First-principles data

compound & space group & theory & result \\
\hline
PbBaFr$_{2}$F$_{6}$ & R3, #146 & HSE06 & unit cell volume (hexagonal axes) 734.0 Å³; number of formula units Z 3 \\
Sn$_{2}$Na$_{2}$RbI$_{7}$ & Imm2, #44 & r²SCAN+rVV10 & unit cell volume 970.1 Å³; number of formula units Z 2 \\
aluminogermanate sodalite Al$_{3}$Na$_{4}$Ge$_{3}$O$_{12}$Cl & - & r2SCAN & unit cell volume 736.5 Å³; number of formula units Z 2; volume per atom 16.01 Å³ \\
K3ZnIn3Br8 & R-3m & r²SCAN+rVV10 & unit cell volume (hexagonal axes) 1624 Å³; number of formula units Z 3 \\